[DFT-r2SCAN] HfRh₅ intermetallic (Cmmm, No. 65): calculated E_gap = 0.00 eV
[DFT-r2SCAN] PdSn₃ intermetallic (Pmmn, No. 59), biaxial ε∥ = -1%, (001) plane: calculated E_gap = 0.00 eV
[DFT-r2SCAN] La3PtIn (P21/m): calculated E_gap = 0.00 eV
[GW (G0W0 from r²SCAN)] titanium tin oxide (TiSn₃O₈) (Immm, No. 71): calculated E_gap = 4.17 eV